formula, symmetry, functional, result
CrRh₄CuGa₂, "P4/mmm, tetragonal", DFT-r2SCAN, unit-cell volume (Z = 1) 106.2 Å³
Li₄Br₃Cl, "Pm3̄m, cubic", DFT-PBEsol, unit cell volume 152.2 Å³; number of formula units Z 1
UB2O6, C2/c, r²SCAN+D4, cell volume (Z = 4) 455.3 Å³
CsNaFe₂O₄, "Pc, monoclinic", DFT-r2SCAN, volume of the unit cell 266.4 Å³; number of atoms in the cell 16
Ag₂SnBi, "P4/mmm, tetragonal", DFT-r2SCAN, unit cell volume (4 atoms) 93.24 Å³
La2CoPt, Amm2, DFT-r2SCAN, unit cell volume 193.5 Å³; number of formula units Z 2
Ga₄O₅, "C2/m, monoclinic", DFT-r2SCAN, cell volume 429.1 Å³; number of formula units Z 4
InBP2, R-3m, MACE-MPA-0 (machine-learned potential), volume of the conventional unit cell (hexagonal axes) 202.1 Å³; number of formula units Z 3
Ba₂In₃Ge, "Pmm2, orthorhombic", DFT-r2SCAN, cell volume 203.4 Å³; number of atoms in the cell 6
KIn(CN₂)₂, "C2/m, monoclinic", DFT-r2SCAN, volume of the unit cell 242.7 Å³; number of formula units Z 2; volume per atom 15.17 Å³
Zn₄Al, "C2/m, monoclinic", DFT-r2SCAN, cell volume 148.7 Å³; number of atoms in the cell 10
Au3In, I4/mmm, DFT-PBEsol, unit cell volume 143.0 Å³; number of atoms in the cell 8
SbSeBr, "P3m1, trigonal", HSE06+D3, cell volume V 91.05 Å³; number of formula units Z 1
TiRh₃H, "Pm3̄m, cubic", r²SCAN+rVV10, unit cell volume (Z = 1) 57.60 Å³; volume per atom 11.52 Å³
CoAlSi, "F4̄3m, cubic", DFT-r2SCAN, unit cell volume 162.2 Å³; number of atoms in the cell 12; volume per atom 13.52 Å³
Sr₂ScHf₂ON₄, "R3m, rhombohedral", DFT-r2SCAN, unit cell volume (hexagonal axes) 404.4 Å³; number of atoms in the cell 30
LiAlTcO4, Imm2, DFT-r2SCAN, volume of the unit cell 272.4 Å³; number of atoms in the cell 28
Cd₂Sn₂GeTe₃Se₂, "R3m, rhombohedral", DFT-r2SCAN, "volume of the conventional unit cell (hexagonal axes, Z = 3) 918.0 Å³; volume per atom 30.60 Å³"
As, "Pm3̄m, cubic", DFT (LDA), unit-cell volume 19.19 Å³; number of atoms in the cell 1
AlGaO₃, "Pnma, orthorhombic", DFT-PBEsol, cell volume (20 atoms) 185.2 Å³; volume per atom 9.260 Å³
NbW₃CN₃, "P3m1, trigonal", PET-MAD-S 1.6 (machine-learned potential), unit-cell volume (8 atoms) 83.75 Å³
RbCuRu₂O₆, "Cmcm, orthorhombic", r²SCAN+rVV10, cell volume (Z = 4) 604.4 Å³
URhIn5, P4/mmm, DFT-r2SCAN, volume of the conventional unit cell (Z = 1) 161.8 Å³; volume per atom 23.11 Å³
double perovskite Sr₂NiReO₆, -, DFT-r2SCAN, unit-cell volume 243.8 Å³; number of atoms in the cell 20